Computed values

LiAg5Sc2Bi4 [#12] / PET-MAD-S 1.6 (machine-learned potential) / volume of the conventional unit cell: 540.6 Å³ / number of atoms in the cell: 24
UMn2Si2 [I4/mmm] / DFT (r2SCAN) / volume of the conventional unit cell: 166.2 Å³ / number of formula units Z: 2